Within GGA-PBEsol, tetragonal Au2 Cu1 Hf1 (space group P4/mmm) (constrained to the TaAu₂Cu lattice) is found to have a lowest optical phonon at the zone centre (negative if imaginary) of 87.91 cm⁻¹.
B11 TiAg (space group P4/nmm) (+0.8% uniaxial strain parallel to [110]) was studied in HISS, where its lowest optical phonon at the zone centre (negative if imaginary) equals 89.44 cm⁻¹.
rhombohedral ordered Cd₀.₂₅Zn₀.₇₅Se (space group R3m) (ε_biax = -2.4% in the (11-20) plane) was studied in GGA-PBEsol, where its lowest optical phonon at the zone centre (negative if imaginary) equals 29.74 cm⁻¹.
Within PET-OMat-S (machine-learned potential), V3WAl2C2 (space group P3m1) is found to have a lowest optical phonon at the zone centre (negative if imaginary) of 84.54 cm⁻¹.
Within PET-OMat-S (machine-learned potential), tetragonal Ge2 N1 Sc4 (space group I4/mmm) is found to have a lowest optical phonon at the zone centre (negative if imaginary) of 116.2 cm⁻¹.
Within rVV10, PtNO2F6 (space group Cmmm) (at 1 GPa) is found to have a lowest optical phonon at the zone centre (negative if imaginary) of -31.22 cm⁻¹.
Within HSE06 hybrid DFT, Ca2PdAu (space group Fm-3m) (+1% biaxial strain in the (110) plane, other dimensions held) is found to have a lowest optical phonon at the zone centre (negative if imaginary) of 42.36 cm⁻¹.
rhombohedral ordered In₀.₂Al₀.₈N (space group R-3m) (at 4 GPa) was studied in r2SCAN meta-GGA, where its lowest optical phonon at the zone centre (negative if imaginary) equals 125.6 cm⁻¹, its mean lattice thermal conductivity at 300 K equals 21.62 W/(m K), its lattice thermal conductivity across the c axis at 300 K equals 25.44 W/(m K), its lattice thermal conductivity along the c axis at 300 K equals 13.98 W/(m K) and its mean lattice thermal conductivity at 300 K with a single isotope of each element equals 21.65 W/(m K).
Within PET-OMat-S (machine-learned potential), rhombohedral Ga1 N2 Y1 (space group R3m) (constrained to the ScGaN₂ lattice) is found to have a lowest optical phonon at the zone centre (negative if imaginary) of -49.76 cm⁻¹.
trigonal ordered Cd₀.₅Zn₀.₅Se₀.₂₅Te₀.₇₅ (space group P3m1) was studied in PET-OMat-S (machine-learned potential), where its lowest optical phonon at the zone centre (negative if imaginary) equals 27.46 cm⁻¹.
monoclinic Li2 Na2 O4 Ti1 (space group C2/m) was studied in PET-OMat-S (machine-learned potential), where its lowest optical phonon at the zone centre (negative if imaginary) equals -181.3 cm⁻¹.
KMgBN2 (space group I-4m2) was studied in GGA-PBEsol, where its lowest optical phonon at the zone centre (negative if imaginary) equals -187.8 cm⁻¹, its mean electronic relative permittivity equals 3.346 and its long-wavelength refractive index (mean over directions) equals 1.829.
Within HSE06 hybrid DFT, monoclinic B2 Fe1 O4 (space group C2/c) (remark: not the ground state; doubtful: the run may have ended in a false, metastable or unconverged electronic or spin state) is found to have a lowest optical phonon at the zone centre (negative if imaginary) of -844.1 cm⁻¹.
Within GAM, FeSi-type ruthenium monosilicide (space group P2₁3) (ε_biax = -2% in the (111) plane) is found to have a lowest optical phonon at the zone centre (negative if imaginary) of 186.3 cm⁻¹.
monoclinic Cl2 Pt1 S2 (space group C2/m) (+1.6% uniaxial strain parallel to [010]) was studied in vdW-DF-cx, where its lowest optical phonon at the zone centre (negative if imaginary) equals 106.5 cm⁻¹.
tetragonal Bi2 Mg1 Na2 Sr1 (space group P-4m2) was studied in DFT-LDA, where its lowest optical phonon at the zone centre (negative if imaginary) equals 30.30 cm⁻¹.